## GeS2 [No. 137], vacancy on the germanium sublattice (VGe), in the growth that favours it most
r²SCAN+rVV10 with HSE06 band edges results
formation energy with Fermi level in mid gap: 2.05 eV

## LiPdH [P4/mmm]
anisotropic Eliashberg theory in r²SCAN results
superconducting temperature by anisotropic Eliashberg theory in r2SCAN, with any correction for spin-orbit coupling: 12.2 K

## Al2AgCuTe4 [No. 1]
r²SCAN results
density: 5.236 g/cm³
mean distance to the nearest neighbour: 2.592 Å
lattice constant a: 7.530 Å
lattice constant b: 7.537 Å
lattice constant c: 8.726 Å

## Hf2ScN2 [No. 71]
r²SCAN results
colour CIELAB (L*): 70
colour CIELAB (a*): 1
colour CIELAB (b*): -5
colour CIELAB (C*): 5

## HfMnF6 [No. 148]
r²SCAN results
remark: doubtful: the cell may not be fully relaxed
lattice constant a: 5.794 Å
lattice constant c: 14.22 Å
lab value: c = 14.11 Å (LiSbF6 type, low-temperature form, at or below 185 K)

## BiLaRa2O6 [No. 148]
SOGGA results
static dielectric constant: 27.6

## SnBa2As2 [No. 14]
r²SCAN+rVV10 results
energy above hull: 12 meV/atom
cohesive energy: 3.91 eV/atom
density: 5.44 g/cm³
formation energy with spin-orbit coupling: -1.099 eV/atom

## Na2SO4 [Cmcm]
diffusion Monte Carlo on cohesion (with LDA's fixed nodes, against r²SCAN) results
correction by diffusion Monte Carlo to the cohesive energy: -0.04 eV per atom